- TaNbTi2C2 (P3m1): PBEsol unit cell volume 79.01 Å³, number of formula units Z 1